DFT results

the cesium barium tin selenide Cs2BaSn2Se4 [C2/m] was studied in r2SCAN+rVV10, where its average electron effective mass equals 0.36 m₀.
Within r2SCAN+rVV10, BN:H glass (68 at.% B, 5 at.% N and 27 at.% H, 1.439 g/cm3) (remark: a learned potential made the glass; this method failed its lab check; its conductivities tend to be low) is found to have a vibrational thermal conductivity at 600 K in the Allen–Feldman model of 0.741 W/m-K.
Heusler Ru2HfSn [Fm-3m] was studied in r2SCAN, where its ε_2^inter(3 eV) equals 20 and its ε_2^inter(5 eV) equals 21.
the cesium zinc tin telluride Cs2Zn2SnTe4 [C2/m] (fixed Cs2Cd2SnTe4 cell) was studied in HSE06, where its computed band gap equals 0.98 eV.
CdIn4As4Se [R3m] (evaluated at temperature T = 300 K) was studied in r2SCAN+rVV10, where its lattice thermal conductivity κ_L of an individual 100 nm crystallite along the a axis equals 4.9 W/m-K, its lattice thermal conductivity along the b axis within a single 100 nm grain equals 4.9 W/m-K and its κ_L ∥ c (within one 100 nm grain) equals 2.7 W/m-K.
Within r2SCAN, the strontium platinum ruthenium oxide Sr2PtRuO6 [C2/m] is found to have a Curie temperature of 93 K, a magnetic ordering temperature in the mean-field approximation of 203 K, a paramagnetic Curie–Weiss temperature of -90 K and a magnon band width of 208 meV.
the cesium sodium zinc fluoride Cs2NaZnF6 [Fm-3m] was studied in PBEsol, where its isotropic shear modulus μ (Hill approximation) equals 18.87 GPa, its Hill-averaged Young's modulus equals 48.91 GPa, its Poisson's ratio (Voigt–Reuss–Hill average) equals 0.296, its v_L (polycrystal) equals 3.703 km s⁻¹, its polycrystalline transverse sound velocity equals 1.992 km s⁻¹ and its θ_D from the mean sound velocity equals 260.9 K.
GeBi2Sb2S7 [P-3m1] was studied in r2SCAN+rVV10, where its ΔH_f equals -0.37 eV/atom.
Within r2SCAN, CaIn2Ge2 [P-3m1] (remark: doubtful) is found to have an electrical resistivity at 300 K of 61.4 μΩ cm.
Within r2SCAN+U shifted to the HSE06 gap, MnV3O9 [C2/c] is found to have a zero-frequency electronic refractive index of 2.09, a high-frequency dielectric constant of 4.36, a RI at 589 nm of 2.20, a long-wavelength Δn of 0.049, a 589 nm birefringence of 0.040 and a direct-transition absorption onset at α = 1 × 10⁴ cm⁻¹ of 2.70 eV.
the potassium copper phosphide K3Cu3P2 [R-3m] was studied in revTPSS, where its computed band gap equals 1.31 eV.
N_{i} in indium aluminum antimonide In2AlSb3 [I-4m2] was studied in the study of a defect (r2SCAN+rVV10, against HSE06's band edges, with one trapped carrier's self-interaction removed), where its mid-gap defect formation energy in the most favourable chemical-potential limit equals 3.99 eV and its interstitial formation energy at mid-gap (elemental reference) equals 1.12 eV.